Computed values

Ba2SrSn3O9 (P-3m1) by rigid-ion Morse (force field) → cell volume (15 atoms) 207.8 Å³
LiAl7 (P-6m2) by MACE-MPA-0 (machine-learned potential) → unit-cell volume (8 atoms) 131.4 Å³, volume per atom 16.43 Å³
MgAg2Cd (Fm-3m) by MACE-MPA-0 (machine-learned potential) → unit cell volume 302.1 Å³, number of atoms in the cell 16
TaMo2Se4S2 (R3m) by r2SCAN+rVV10 → unit cell volume (hexagonal axes, Z = 3) 545.7 Å³